Calculated properties

formula  space group  theory  result
CsCuZrSe₃  Cmcm, #63  r²SCAN  unit cell volume 649.2 Å³; number of formula units Z 4
Ti₂Ta₂Ru₂Co₃Ni₃  Cm, #8  PBEsol  unit cell volume (Z = 2) 308.3 Å³
Lu₂Se  P6₃/mmc, #194  r²SCAN  unit cell volume (6 atoms) 153.5 Å³
ZnMnO₂  R3̄m, #166  r2SCAN+U  unit cell volume (hexagonal axes, 12 atoms) 124.1 Å³